First-principles data

Crystal, Space group, Theory, Result
YbAs, Fm-3m, vdW-DF2, conventional cell volume 214.5 Å³; number of atoms in the cell 8
Sc2GaAl2N5, I-4m2, TM, conventional cell volume 243.9 Å³; number of atoms in the cell 20; volume per atom 12.20 Å³
HfCdSiO5, "C2/c, monoclinic", r²SCAN, conventional cell volume (Z = 4) 404.0 Å³; volume per atom 12.62 Å³
Zr3O, P-31c, r²SCAN, conventional cell volume (Z = 4) 288.4 Å³
TlGeSbI6, P312, r²SCAN+SOC, conventional cell volume (9 atoms) 392.3 Å³
ReSSe, "P-6m2, hexagonal", PBE+D3(BJ), conventional cell volume (Z = 2) 107.2 Å³
MnLiO2, "P-1, triclinic", MACE-MPA-0 (machine-learned potential), conventional cell volume 39.31 Å³; number of formula units Z 1
rock-salt KBr, Fm-3m, GGA-PBEsol, conventional cell volume (Z = 4) 281.8 Å³